Simulation summary

When tetragonal Mg₂RhPt [P4/mmm, tetragonal] is calculated with r2SCAN, the theoretical energy gap including spin-orbit interaction is 0.00 eV.